DFT results

According to PBE0, the O<sub>i</sub>–Ge<sub>Y</sub> complex in C-type Y<sub>2</sub>O<sub>3</sub> (remark: the host may rearrange around Ge_Y–O_i(+3)) has a pair binding energy for Ge<sub>Y</sub><sup>+</sup> + O<sub>i</sub><sup>2+</sup> ⇌ (Ge<sub>Y</sub>–O<sub>i</sub>)<sup>3+</sup> (positive = bound) of 0.53 eV. At the DFT-HSE06 level, Mg on Hf's site next to Ti on Hf's site in monoclinic HfO2 [P21/c] shows a pair binding energy for Mg<sub>Hf</sub><sup>0</sup> + Ti<sub>Hf</sub><sup>0</sup> ⇌ (Mg<sub>Hf</sub>–Ti<sub>Hf</sub>)<sup>0</sup> (positive = bound) of 0.38 eV, a pair binding energy for Mg<sub>Hf</sub><sup>2-</sup> + Ti<sub>Hf</sub><sup>0</sup> ⇌ (Mg<sub>Hf</sub>–Ti<sub>Hf</sub>)<sup>2-</sup> (positive = bound) of 0.26 eV and a pair binding energy for Mg<sub>Hf</sub><sup>2-</sup> + Ti<sub>Hf</sub><sup>-</sup> ⇌ (Mg<sub>Hf</sub>–Ti<sub>Hf</sub>)<sup>3-</sup> (positive = bound) of -0.36 eV. At the PBE0 level, the S<sub>N</sub>–Ge<sub>Al</sub> complex in wurtzite AlN [P6<sub>3</sub>mc, No. 186] shows a pair binding energy for Ge<sub>Al</sub><sup>+</sup> + S<sub>N</sub><sup>+</sup> ⇌ (Ge<sub>Al</sub>–S<sub>N</sub>)<sup>2+</sup> (positive = bound) of -0.66 eV, a pair binding energy for Ge<sub>Al</sub><sup>-</sup> + S<sub>N</sub><sup>+</sup> ⇌ (Ge<sub>Al</sub>–S<sub>N</sub>)<sup>0</sup> (positive = bound) of 1.10 eV and a pair binding energy for Ge<sub>Al</sub><sup>-</sup> + S<sub>N</sub><sup>0</sup> ⇌ (Ge<sub>Al</sub>–S<sub>N</sub>)<sup>-</sup> (positive = bound) of 1.10 eV. According to DFT-HSE06, N on O's site next to a vacancy of In in InGaZnO4 [P2/m] (an ordered alloy) (remark: N_O–v_In(+4) may not be converged; N_O(+5) may not be converged; the host may rearrange around v_In(0)) has a pair binding energy for E<sub>F</sub> at the VBM (positive = bound) of 5.27 eV. According to DFT-HSE06, O on As's site next to interstitial H in zinc-blende GaAs [F-43m] has a pair binding energy for E<sub>F</sub> at the VBM (positive = bound) of 0.86 eV, a pair binding energy for E<sub>F</sub> at midgap (positive = bound) of 1.44 eV and a pair binding energy for neutral pair from neutral constituents (positive = bound) of 2.48 eV. According to DFT-HSE06, the Sr<sub>Hf</sub>–La<sub>Hf</sub> complex in ordered Hf<sub>0.5</sub>Zr<sub>0.5</sub>O<sub>2</sub> [Pc, No. 7] (long-range-ordered alloy) (remark: the host may rearrange around La_Hf–Sr_Hf(-1)) has a pair binding energy for La<sub>Hf</sub><sup>-</sup> + Sr<sub>Hf</sub><sup>0</sup> ⇌ (La<sub>Hf</sub>–Sr<sub>Hf</sub>)<sup>-</sup> (positive = bound) of -0.03 eV. At the DFT-HSE06 level, Al on Ge's site next to Al on Ge's site in α-quartz GeO2 [P3121] (remark: the host may rearrange around Al_Ge–Al_Ge(0)) shows a pair binding energy for neutral pair from neutral constituents (positive = bound) of 0.60 eV. At the DFT-r2SCAN level, the Te<sub>Si</sub>–S<sub>Si</sub> complex in diamond cubic Si shows a pair binding energy for S<sub>Si</sub><sup>+</sup> + Te<sub>Si</sub><sup>+</sup> ⇌ (S<sub>Si</sub>–Te<sub>Si</sub>)<sup>2+</sup> (positive = bound) of 1.67 eV, a pair binding energy for S<sub>Si</sub><sup>0</sup> + Te<sub>Si</sub><sup>+</sup> ⇌ (S<sub>Si</sub>–Te<sub>Si</sub>)<sup>+</sup> (positive = bound) of 1.78 eV and a pair binding energy for S<sub>Si</sub><sup>0</sup> + Te<sub>Si</sub><sup>0</sup> ⇌ (S<sub>Si</sub>–Te<sub>Si</sub>)<sup>0</sup> (positive = bound) of 1.75 eV. According to DFT-HSE06, the F<sub>i</sub>–N<sub>O</sub> complex in low quartz (SiO<sub>2</sub>) (remark: N_O–F_i can rearrange into a lower defect; F_i can rearrange into a lower defect) has a pair binding energy for N<sub>O</sub><sup>+</sup> + F<sub>i</sub><sup>0</sup> ⇌ (N<sub>O</sub>–F<sub>i</sub>)<sup>+</sup> (positive = bound) of 3.07 eV, a pair binding energy for N<sub>O</sub><sup>0</sup> + F<sub>i</sub><sup>0</sup> ⇌ (N<sub>O</sub>–F<sub>i</sub>)<sup>0</sup> (positive = bound) of 2.70 eV, a pair binding energy for N<sub>O</sub><sup>0</sup> + F<sub>i</sub><sup>-</sup> ⇌ (N<sub>O</sub>–F<sub>i</sub>)<sup>-</sup> (positive = bound) of 0.23 eV and a pair binding energy for N<sub>O</sub><sup>-</sup> + F<sub>i</sub><sup>-</sup> ⇌ (N<sub>O</sub>–F<sub>i</sub>)<sup>2-</sup> (positive = bound) of -1.10 eV. At the DFT-HSE06 level, the Va<sub>Zn</sub>–Sn<sub>Zn</sub> complex in wurtzite ZnO shows a pair binding energy for Sn<sub>Zn</sub><sup>2+</sup> + Va<sub>Zn</sub><sup>0</sup> ⇌ (Sn<sub>Zn</sub>–Va<sub>Zn</sub>)<sup>2+</sup> (positive = bound) of 0.91 eV, a pair binding energy for Sn<sub>Zn</sub><sup>2+</sup> + Va<sub>Zn</sub><sup>-</sup> ⇌ (Sn<sub>Zn</sub>–Va<sub>Zn</sub>)<sup>+</sup> (positive = bound) of 1.59 eV and a pair binding energy for Sn<sub>Zn</sub><sup>2+</sup> + Va<sub>Zn</sub><sup>2-</sup> ⇌ (Sn<sub>Zn</sub>–Va<sub>Zn</sub>)<sup>0</sup> (positive = bound) of 2.21 eV. At the DFT-HSE06 level, S on P's site next to a vacancy of In in zinc-blende InP [F-43m] (remark: S_P–v_In(+1) can rearrange into a lower defect; S_P–v_In can rearrange into a lower defect; v_In(0) can rearrange into a lower defect; the host may rearrange around v_In(0); v_In can rearrange into a lower defect) shows a pair binding energy for E<sub>F</sub> at the VBM (positive = bound) of 0.41 eV. At the DFT-HSE06 level, the Si<sub>C</sub>–Mg<sub>C</sub> complex in C [Fd-3m, No. 227] shows a pair binding energy for Mg<sub>C</sub><sup>+</sup> + Si<sub>C</sub><sup>0</sup> ⇌ (Mg<sub>C</sub>–Si<sub>C</sub>)<sup>+</sup> (positive = bound) of 1.24 eV, a pair binding energy for Mg<sub>C</sub><sup>0</sup> + Si<sub>C</sub><sup>0</sup> ⇌ (Mg<sub>C</sub>–Si<sub>C</sub>)<sup>0</sup> (positive = bound) of 2.41 eV, a pair binding energy for Mg<sub>C</sub><sup>-</sup> + Si<sub>C</sub><sup>0</sup> ⇌ (Mg<sub>C</sub>–Si<sub>C</sub>)<sup>-</sup> (positive = bound) of 0.25 eV and a pair binding energy for Mg<sub>C</sub><sup>2-</sup> + Si<sub>C</sub><sup>0</sup> ⇌ (Mg<sub>C</sub>–Si<sub>C</sub>)<sup>2-</sup> (positive = bound) of -1.62 eV. According to DFT-HSE06, the Ge<sub>Ga</sub>–C<sub>N</sub> complex in wurtzite GaN [P6<sub>3</sub>mc, No. 186] (remark: the host may rearrange around C_N(+3)) has a pair binding energy for E<sub>F</sub> at the VBM (positive = bound) of 0.03 eV. At the DFT-r2SCAN level, the Va<sub>O</sub>–Va<sub>O</sub> complex in zircon-type HfSiO<sub>4</sub> shows a pair binding energy for Va<sub>O</sub><sup>2-</sup> + Va<sub>O</sub><sup>2-</sup> ⇌ (Va<sub>O</sub>–Va<sub>O</sub>)<sup>4-</sup> (positive = bound) of -0.06 eV. According to DFT-HSE06, the H<sub>i</sub>–Hf<sub>Zr</sub> complex in baddeleyite (ZrO<sub>2</sub>) has a pair binding energy for Hf<sub>Zr</sub><sup>0</sup> + H<sub>i</sub><sup>+</sup> ⇌ (Hf<sub>Zr</sub>–H<sub>i</sub>)<sup>+</sup> (positive = bound) of 0.01 eV and a pair binding energy for Hf<sub>Zr</sub><sup>0</sup> + H<sub>i</sub><sup>-</sup> ⇌ (Hf<sub>Zr</sub>–H<sub>i</sub>)<sup>-</sup> (positive = bound) of 0.01 eV. At the DFT-r2SCAN level, the Sb<sub>Si</sub>–B<sub>Ge</sub> complex in zincblende Si<sub>0.5</sub>Ge<sub>0.5</sub> [F-43m, No. 216] (long-range-ordered alloy) shows a pair binding energy for B<sub>Ge</sub><sup>-</sup> + Sb<sub>Si</sub><sup>+</sup> ⇌ (B<sub>Ge</sub>–Sb<sub>Si</sub>)<sup>0</sup> (positive = bound) of 0.47 eV. At the DFT-r2SCAN level, the Hf<sub>Al</sub>–Hf<sub>Al</sub> complex in theta-Al<sub>2</sub>O<sub>3</sub> [C2/m, No. 12] shows a pair binding energy for Hf<sub>Al</sub><sup>+</sup> + Hf<sub>Al</sub><sup>+</sup> ⇌ (Hf<sub>Al</sub>–Hf<sub>Al</sub>)<sup>2+</sup> (positive = bound) of -0.38 eV, a pair binding energy for Hf<sub>Al</sub><sup>0</sup> + Hf<sub>Al</sub><sup>+</sup> ⇌ (Hf<sub>Al</sub>–Hf<sub>Al</sub>)<sup>+</sup> (positive = bound) of 0.52 eV and a pair binding energy for Hf<sub>Al</sub><sup>0</sup> + Hf<sub>Al</sub><sup>0</sup> ⇌ (Hf<sub>Al</sub>–Hf<sub>Al</sub>)<sup>0</sup> (positive = bound) of 0.90 eV. At the DFT-HSE06 level, the F<sub>i</sub>–Mg<sub>In</sub> complex in cubic In<sub>2</sub>O<sub>3</sub> (remark: Mg_In–F_i can rearrange into a lower defect; F_i can rearrange into a lower defect) shows a pair binding energy for E<sub>F</sub> at midgap (positive = bound) of 0.08 eV and a pair binding energy for E<sub>F</sub> at the CBM (positive = bound) of -0.30 eV. According to DFT-HSE06, the Va<sub>Si</sub>–C<sub>Si</sub> complex in 3C-SiC (remark: C_Si–v_Si can rearrange into a lower defect; v_Si can rearrange into a lower defect) has a pair binding energy for C<sub>Si</sub><sup>0</sup> + Va<sub>Si</sub><sup>0</sup> ⇌ (C<sub>Si</sub>–Va<sub>Si</sub>)<sup>0</sup> (positive = bound) of 0.46 eV and a pair binding energy for C<sub>Si</sub><sup>0</sup> + Va<sub>Si</sub><sup>-</sup> ⇌ (C<sub>Si</sub>–Va<sub>Si</sub>)<sup>-</sup> (positive = bound) of 0.34 eV. According to DFT-HSE06, the Li<sub>i</sub>–B<sub>Ge</sub> complex in diamond-cubic Ge has a pair binding energy for B<sub>Ge</sub><sup>-</sup> + Li<sub>i</sub><sup>+</sup> ⇌ (B<sub>Ge</sub>–Li<sub>i</sub>)<sup>0</sup> (positive = bound) of 0.31 eV. According to DFT-HSE06, C on N's site next to C on Si's site in β-Si3N4 [P63/m] has a pair binding energy for C<sub>N</sub><sup>+</sup> + C<sub>Si</sub><sup>+</sup> + h⁺ ⇌ (C<sub>N</sub>–C<sub>Si</sub>)<sup>3+</sup> (positive = bound) of 0.69 eV, a pair binding energy for C<sub>N</sub><sup>+</sup> + C<sub>Si</sub><sup>+</sup> ⇌ (C<sub>N</sub>–C<sub>Si</sub>)<sup>2+</sup> (positive = bound) of 0.66 eV, a pair binding energy for C<sub>N</sub><sup>+</sup> + C<sub>Si</sub><sup>0</sup> ⇌ (C<sub>N</sub>–C<sub>Si</sub>)<sup>+</sup> (positive = bound) of 0.88 eV, a pair binding energy for C<sub>N</sub><sup>0</sup> + C<sub>Si</sub><sup>0</sup> ⇌ (C<sub>N</sub>–C<sub>Si</sub>)<sup>0</sup> (positive = bound) of 1.13 eV, a pair binding energy for C<sub>N</sub><sup>-</sup> + C<sub>Si</sub><sup>0</sup> ⇌ (C<sub>N</sub>–C<sub>Si</sub>)<sup>-</sup> (positive = bound) of 0.95 eV and a pair binding energy for C<sub>N</sub><sup>-</sup> + C<sub>Si</sub><sup>2-</sup> ⇌ (C<sub>N</sub>–C<sub>Si</sub>)<sup>3-</sup> (positive = bound) of 0.03 eV. According to DFT-r2SCAN, Hf on La's site next to a vacancy of La in hexagonal La2O3 [P-3m1] (remark: the host may rearrange around v_La(0)) has a pair binding energy for Hf<sub>La</sub><sup>+</sup> + Va<sub>La</sub><sup>0</sup> ⇌ (Hf<sub>La</sub>–Va<sub>La</sub>)<sup>+</sup> (positive = bound) of 0.62 eV. At the DFT-r2SCAN level, the H<sub>i</sub>–Si<sub>B</sub> complex in BN [F-43m, No. 216] shows a pair binding energy for Si<sub>B</sub><sup>+</sup> + H<sub>i</sub><sup>+</sup> ⇌ (Si<sub>B</sub>–H<sub>i</sub>)<sup>2+</sup> (positive = bound) of -0.66 eV and a pair binding energy for Si<sub>B</sub><sup>+</sup> + H<sub>i</sub><sup>-</sup> ⇌ (Si<sub>B</sub>–H<sub>i</sub>)<sup>0</sup> (positive = bound) of 2.22 eV.